CaAu2Al (Pnma) was studied in DFT-r2SCAN, where its EFG tensor eigenvalue V_zz for Ca equals -1.27 ×10²¹ V/m², its asymmetry parameter of the electric field gradient at Ca equals 0.17, its Ca NQCC (absolute value) equals 1.25 MHz, its Ca NQR frequency ν_NQR (highest line) equals 0.268 MHz, its EFG tensor eigenvalue V_zz for Al equals 2.11 ×10²¹ V/m² and its asymmetry parameter of the electric field gradient at Al equals 0.06. Within r2SCAN+rVV10, C7H13ClN2O (P-1) is found to have a modulus of rigidity of 6.3 GPa, a Young's modulus of 16.4 GPa, a Poisson's coefficient ν of 0.30, a density ρ of 1.38 g cm⁻³, a bulk modulus (K) of 12.4 GPa and a universal anisotropy index A^U of 3.0. a P3_121 GeO2(10-10)/I4_122 CdAs2(110) junction was studied in r2SCAN+rVV10 with HSE06 band edges, where its valence band discontinuity ΔE_v (positive if higher in GeO2) equals -2.84 eV and its conduction band discontinuity ΔE_c (positive if higher in GeO2) equals 1.68 eV. Cd vacancy in MgHg2Cd2Se5 (I-4m2) (in the growth that favours it most) was studied in r2SCAN+rVV10 with HSE06 band edges, where its defect formation energy at the valence band maximum (q = +2) equals 1.29 eV, its defect formation energy at the valence band maximum (q = +1) equals 2.20 eV, its defect formation energy at the valence band maximum (q = 0) equals 2.16 eV, its defect formation energy at the valence band maximum (q = -1) equals 2.30 eV and its defect formation energy at the valence band maximum (q = -2) equals 2.77 eV. Within DFT-r2SCAN, the (101) facet of LaCrSe3 (Pnma) (Se termination above La, from the bulk band edges) is found to have a surface ionisation energy of 5.07 eV. FeCo2Ni9 (P4/mmm) was studied in DFT-r2SCAN, where its real part of the dielectric constant at a wavelength of 633 nm equals -13 and its ε″(633 nm) equals 27. Within r2SCAN+rVV10, Ni(001) on LaAlO3(10−14) (rhombohedral perovskite structure) (remark: this method failed a lab check: a work of adhesion's change between two substrates) is found to have an ideal work of separation (W_sep) of 1.61 J/m2, a W_adh (upper limit 2 × metal surface energy) of 1.61 J/m2 and a contact angle θ of 117 deg. ordered Mg0.5Zn0.5S0.75Se0.25 (R3m) was studied in WC, where its calculated E_g^dir equals 1.883 eV. LaPd5Ge2 (Immm) was studied in DFT-r2SCAN, where its stiffness coefficient c11 equals 172 GPa, its stiffness coefficient c12 equals 100 GPa, its stiffness coefficient c13 equals 108 GPa, its stiffness coefficient c22 equals 249 GPa, its stiffness coefficient c23 equals 102 GPa and its stiffness coefficient c33 equals 193 GPa. Within DFT-r2SCAN, Ba6AuScHf2Ti2O18 (Immm) is found to have a density ρ of 7.30 g cm⁻³, an energy relative to the most stable decomposition products of 13 meV atom⁻¹ and an atomization energy per atom of 6.22 eV/atom. Within DFT-r2SCAN, scheelite-type barium tungsten oxide (at 600 K) is found to have a frequency at which the normalised accumulated lattice thermal conductivity for 100 nm crystallites reaches 50% of 47 1/cm and a frequency at which the normalised accumulated lattice thermal conductivity for 100 nm crystallites reaches 90% of 276 1/cm. Within DFT-r2SCAN, Zr7N8 (Fm-3m) is found to have a density ρ of 6.57 g cm⁻³, an atomization energy per atom of 7.08 eV/atom and a total DOS at the Fermi energy of 0.193 per eV per atom. Ca2Cr3O8 (P-1) was studied in r2SCAN+U, where its electron density-of-states effective mass equals 2.4 m_0, its conduction-band effective DOS at 300 K equals 9.1e+19 cm^-3, its E(next same-spin CB) − E(lowest CB) equals 0.35 eV, its energy offset to the CBM of the other spin channel equals 1.82 eV, its effective hole mass equals 3.6 m_0 and its valence-band density-of-states effective mass equals 4.8 m_0. C10H6Br2Cl2CuF2N2 (P21/c) was studied in r2SCAN+rVV10, where its average volume of copper atoms by Bader partitioning equals 11.9 Å^3, its average volume of carbon atoms by Bader partitioning equals 9.8 Å^3, its average volume of nitrogen atoms by Bader partitioning equals 11.8 Å^3, its average volume of hydrogen atoms by Bader partitioning equals 5.8 Å^3, its average volume of bromine atoms by Bader partitioning equals 33.0 Å^3 and its average volume of chlorine atoms by Bader partitioning equals 32.3 Å^3. NbNi6Ga (Pm-3m) was studied in DFT-r2SCAN, where its V/N equals 11.5 Å³/atom. Within r2SCAN+U, Cu4O(PO4)2 (P-1) is found to have an average volume of copper atoms by Bader partitioning of 10.4 Å^3, an average volume of phosphorus atoms by Bader partitioning of 2.8 Å^3 and an average volume of oxygen atoms by Bader partitioning of 13.6 Å^3. CsCuS (Cmcm) was studied in DFT-HSE06, where its calculated lowest direct bandgap equals 2.94 eV and its calculated SOC-corrected band gap equals 2.70 eV. Within HSE06 + SOC, GaAs/In0.1875Ga0.8125As0.25P0.75 on GaAs(001) is found to have a conduction band discontinuity ΔE_c (positive if higher in In0.1875Ga0.8125As0.25P0.75) of 0.244 eV, a valence band discontinuity ΔE_v (positive if higher in GaAs) of 0.261 eV, a calculated band gap E_g of GaAs of 1.30 eV and a calculated band gap E_g of In0.1875Ga0.8125As0.25P0.75 of 1.81 eV. Within DFT-HSE06, a film with its surfaces parallel to the (010) planes of Cr2O3 (chromic oxide) (about 8 Å thick, with Al for the outermost Cr) is found to have a calculated band gap E_g of 3.35 eV. An Au-on-Ag substitution (AuAg) in AgCdGaTe3 (Cm) (1 in 6) was studied in DFT-r2SCAN, where its cell parameter a equals 14.89 Å, its unit-cell parameter b equals 4.466 Å, its unit cell dimension c equals 6.447 Å, its average of the 4 shortest interatomic distances from the doping site equals 2.746 Å and its lattice volume change on a per-atom basis equals -0.244 %. Sr2Nb5O9 (P4/mmm) was studied in PBEsol+DMFT at 600 K, where its magnetic-ion contribution to the states at the poorer edge of the DMFT gap (0 if there is no gap or a wide band sets it) equals 0.00 %. Within DFT-r2SCAN, Sn2O(CO3) (P2_12_12_1) is found to have an average volume of tin atoms by Bader partitioning of 26.2 Å^3, an average volume of carbon atoms by Bader partitioning of 3.4 Å^3 and an average volume of oxygen atoms by Bader partitioning of 14.7 Å^3. HgNp(PO4)2 (C2/m) was studied in DFT-r2SCAN, where its calculated lowest direct bandgap equals 1.94 eV and its calculated SOC-corrected band gap equals 1.81 eV. Within DFT (LDA), a neutral Se vacancy (VSe) (next to 3 Cd and 1 Hg) in ordered Cd0.75Hg0.25Se0.5Te0.5 (Pm) (32-atom cell, from the pure elements) (remark: doubtful: it includes the strain energy of another functional's geometry) is found to have an E_f of 2.33 eV. CsRbBeF4 (P21/m) was studied in DFT-r2SCAN, where its compression modulus equals 22 GPa. Within r2SCAN+U, Cu2Co3O4 (I-42m) is found to have an enthalpy of formation of -0.89 eV/atom. Within DFT-r2SCAN, CoIrGa2 (Fm-3m) is found to have a Co-site μ_spin magnitude (incl. SOC) of 1.22 Bohr magnetons. C24H20BCs (caesium tetraphenylborate) (I-42m) was studied in r2SCAN and r2SCAN+rVV10 (remark: signs depend on the cell's orientation), where its Pockels tensor component r41 equals -0.59 pm/V and its Pockels tensor component r63 equals -0.56 pm/V. BaY2PdO5 (P4/mbm) was studied in DFT-r2SCAN, where its hole polaron coupling constant (Froehlich alpha) equals 4.39, its E_bind of the hole polaron equals 243 meV and its mean LO phonon frequency ω_LO equals 52 meV. Ga on Ge's site in half-Heusler TiPtGe (F-43m) (in the growth that favours it most) was studied in r2SCAN with HSE06 band edges, where its defect formation energy at the valence band maximum (q = 0) equals 0.52 eV and its defect formation energy at the valence band maximum (q = -1) equals 0.57 eV. Hf2Zr3In (Pmc2_1) was studied in DFT-r2SCAN, where its EFG tensor eigenvalue V_zz for In equals 10.5 ×10²¹ V/m², its asymmetry parameter of the electric field gradient at In equals 0.52, its In NQCC (absolute value) equals 196 MHz and its In NQR frequency ν_NQR (highest line) equals 32.0 MHz. Within DFT (LDA), RbWF6 (rubidium hexafluorotungstate(V)) (R-3) (remark: doubtful: the cells may be in different spin or electronic states, so their differences needn't come from the stated change) is found to have a lowest optical phonon frequency at Γ (imaginary shown as negative) of 93.15 1/cm.